| Crystal | Space group | System | Method | Remark | Result |
|---|---|---|---|---|---|
| Co2RhIr | I-4m2 | - | r²SCAN with spin–orbit coupling | - | magnetic anisotropy energy density -25.2 MJ/m³; MAE -4.0 meV per magnetic atom; spin magnetization 0.97 T |
| Mn$_{2}$NiO$_{8}$ | #147 | ↑↑↓ spin order | rev-vdW-DF2 | - | largest single-site spin moment (m$_{max}$) 1.121 μ_B; total energy relative to the ferromagnetically initialised calculation -8.674 meV per Ni atom |
| CsErZnSe$_{3}$ | #63 | erbium on the zinc site (ErZn) | r²SCAN+rVV10 with HSE06 band edges | further charges may be stable | number of unpaired non-4f electrons (q = +1) 0.00; number of unpaired non-4f electrons (q = 0) 1 |
| Mg2BN2Cl | P-6m2 | face: (0 0 1) | r²SCAN+rVV10 | with most of the surface rearranged | A({0001})/A$_{total}$ from the Wulff construction 49 % |
| (NH$_{4}$)$_{2}$VO(P$_{2}$O$_{7}$) | #100 | - | DFT-HSE06 | - | computed direct band gap 4.35 eV |
| KCl(100) covered by YSb(100) | - | - | r²SCAN+rVV10 with HSE06 band edges | this method failed a lab check: a barrier's change between two metals on one substrate | electron Schottky barrier 1.19 eV; hole Schottky barrier 5.40 eV |
| AgCuS | Pnma | (010) surface, ending in AgCuS over AgCuS, from the bulk band edges | DFT-HSE06 | - | surface electron affinity 4.37 eV |
| Li$_{4}$Fe$_{2}$WTeO$_{12}$ | #1 | - | DFT-HSE06 | - | maximum absolute local magnetic moment on Fe (atomic-sphere integration) 3.32 μ_B; maximum absolute local magnetic moment on O (atomic-sphere integration) 0.15 μ_B |
| Bi$_{2}$NiF$_{8}$ | #12 | - | r²SCAN+U+rVV10 | - | log-log slope of magnetic moment versus volume 0.01; bulk modulus −V(∂P/∂V) 37.3 GPa |
| MgZn$_{3}$O$_{4}$ | #8 | p-type transport | r²SCAN with spin–orbit coupling | - | Seebeck coefficient (1e+18 cm⁻³ doping, 300 K) 641 μV/K; Seebeck coefficient (1e+19 cm⁻³ doping, 300 K) 444 μV/K; Seebeck coefficient (1e+20 cm⁻³ doping, 300 K) 259 μV/K; Seebeck coefficient (1e+21 cm⁻³ doping, 300 K) 116 μV/K |
| Zn$_{2}$SnSiAs$_{4}$ | #82 | - | DFT-r2SCAN | - | ordinary refractive index 3.474; refractive index for polarisation parallel to the c-axis 3.483 |
| Y$_{2}$TiPt$_{2}$In$_{3}$ | #38 | - | DFT-r2SCAN | - | ε$_{1}$ at 633 nm -4.1; imaginary part of the dielectric constant at a wavelength of 633 nm 28 |